Simulation summary

Crystal, Space group, Method, States at the Fermi level [per eV per atom]
Cs₂Zn₃RhF₁₂, #166, r2SCAN meta-GGA, 0.27
Ti₃NiIr₂ZnAl₂, #38, r2SCAN meta-GGA, 0.50